First-principles data

Crystal  Space group  Theory  Hole polaron binding energy (Fröhlich model) [meV]  Large-polaron binding energy for electrons [meV]
Al2GeSe  I-42d, No. 122  r²SCAN  16  13